{"formula": "Pd(NO₃)₂", "sg": "P2₁/c, no. 14", "case": "O-site Cl (ClO), atomic position 4e: 0.03, 0.19, 0.21", "xc": "r2SCAN+rVV10 with HSE06 band edges", "zero phonon line (hole capture at charge -1) [eV]": 2.25, "relaxation energy (hole capture at charge -1) [eV]": 0.49, "emission peak if radiative (hole capture at charge -1) [eV]": 1.77}